Simulation summary

Compound & Space group & Method & Result \\
\hline
CaCN$_2$ & R$\bar{3}$m, no. 166 & PET-OMAD-S (machine-learned potential) & unit cell volume (hexagonal axes, Z = 3) 171.2 Å³ \\
ScPt$_2$In & P4/mmm, no. 123 & DFT (PBEsol) & cell volume V (Z = 1) 69.19 Å³ \\
schafarzikite (FeSb$_2$O$_4$) & - & B3LYP & unit cell volume 472.6 Å³; number of atoms in the cell 28 \\
Mn$_7$GaN$_2$ & P4/mmm, no. 123 & DFT (r2SCAN) & volume of the unit cell 124.6 Å³; number of atoms in the cell 10 \\